Simulation summary

BEEF-vdW predicts that Sn6Cu5Co(11-20) surface (space group R-3) (film 7.0 angstroms in thickness) has an electronic DOS in a window of about ±0.2 eV centered on the Fermi energy of 0.609 states/eV per atom.
HSE12 gives Ru3Nb2Y(110) surface (space group P4/mmm) (film 6.7 angstroms in thickness) a work function φ of 4.1 eV.
r2SCAN+rVV10 gives KBrF (space group I4/mmm) an unsigned quadrupole coupling constant (QCC) of Br of 730 MHz, a highest-frequency Br NQR line of 365 MHz, an electric field gradient (EFG) Vzz at fluorine nuclei of 4.41 ×10²¹ V/m² and an asymmetry parameter η of the F EFG tensor of 0.00.
DD-r2SCANH with spin-orbit coupling predicts that CsCdAuS2 (space group Cmme) (on the r2SCAN+rVV10 structure) has a calculated minimum direct band gap of 3.77 eV.